Calculated properties

HgCd₇S₁₆ (mercury cadmium sulfide) (R3̄), temperature: 900, bands: hse06, carriers: electrons, doping: 19
functional: strained cells' stresses (r2SCAN+rVV10)
input longitudinal modulus for the AMSET calculation: 103 GPa

ScAlCO (P6₃mc), temperature: 300, bands: hse06, carriers: electrons, doping: 19
functional: strained cells' stresses (r2SCAN)
input longitudinal modulus for the AMSET calculation: 357 GPa

CuZnAuSiTe₄ (I4̄), temperature: 600, bands: hse06, carriers: holes, doping: 19
functional: strained cells' stresses (r2SCAN)
input longitudinal modulus for the AMSET calculation: 87 GPa

CaCu₂O₄ (calcium copper oxide) (I4₁/a)
functional: strained cells' stresses (r2SCAN)
input longitudinal modulus for the AMSET calculation: 212 GPa

Cd2ZnS3 (Imm2)
functional: strained cells' stresses (r2SCAN+rVV10)
input longitudinal modulus for the AMSET calculation: 96 GPa

AgAs2 (P21/c), temperature: 600, bands: hse06, carriers: electrons, doping: 19
functional: strained cells' stresses (r2SCAN)
input longitudinal modulus for the AMSET calculation: 86 GPa

Ba₂ZnSb₂ (barium zinc antimonide) (Ibam)
functional: strained cells' stresses (r2SCAN)
input longitudinal modulus for the AMSET calculation: 58 GPa

Sn₄TeSe₃ (Pm), temperature: 900, bands: hse06, carriers: electrons, doping: 19
functional: strained cells' stresses (r2SCAN+rVV10)
input longitudinal modulus for the AMSET calculation: 54 GPa